compound  symmetry  method  result
tetragonal Mg$_2$YAg$_3$  P4/mmm, no. 123  optB88-vdW  unit cell volume 120.2 Å³; number of formula units Z 1
VMo3N4  P-6m2  DFT-r2SCAN  unit cell volume (Z = 1) 76.88 Å³